According to HSE06, Pb_Si in a-Si33.33O66.67 (⟨…⟩ over sites) (remark: this method missed its lab check; a learned potential made the glass; HSE06 spreads holes too much in silica) has a vertical defect level above E_v, charge state +1 to 0 of 2.18 eV, a vertical charge transition level below the CBM, charge +1 to 0 of 5.31 eV, a vertical defect level above E_v, charge state 0 to -1 of 5.85 eV, a vertical charge transition level below the CBM, charge 0 to -1 of 1.64 eV, a vertical defect level above E_v, charge state -1 to 0 of 2.58 eV and a vertical charge transition level below the CBM, charge -1 to 0 of 4.92 eV. According to HSE06, Mo_Al in a-Al50N50 (⟨…⟩ over sites) (remark: this method missed its lab check in oxides; a learned potential made the glass) has a vertical defect level above E_v, charge state +1 to 0 of 3.01 eV, a vertical charge transition level below the CBM, charge +1 to 0 of 0.54 eV, a vertical defect level above E_v, charge state 0 to +1 of 0.99 eV, a vertical charge transition level below the CBM, charge 0 to +1 of 2.53 eV, a vertical defect level above E_v, charge state -1 to 0 of 1.82 eV and a vertical charge transition level below the CBM, charge -1 to 0 of 1.70 eV. According to HSE06, H on O's site in amorphous HfAl2O5 (mean over sites) (remark: this method missed its lab check; a learned potential made the glass; only 1 of 6 sites gave a value) has a vertical defect level above E_v, charge state +1 to 0 of 5.94 eV, a vertical charge transition level below the CBM, charge +1 to 0 of 0.04 eV, a vertical defect level above E_v, charge state 0 to -1 of 5.84 eV and a vertical charge transition level below the CBM, charge 0 to -1 of -0.33 eV. At the HSE06 level, Sb on Al's site in amorphous LaAlO3 (mean over sites) (remark: this method missed its lab check; a learned potential made the glass; only 1 of 6 sites gave a value) shows a vertical defect level above E_v, charge state 0 to -1 of 5.44 eV and a vertical charge transition level below the CBM, charge 0 to -1 of -0.24 eV. According to HSE06, La_Hf in a-Hf18.18Si18.18O45.45N18.18 (⟨…⟩ over sites) (remark: this method missed its lab check in oxides; a learned potential made the glass) has a vertical defect level above E_v, charge state 0 to -1 of 2.11 eV and a vertical charge transition level below the CBM, charge 0 to -1 of 2.24 eV.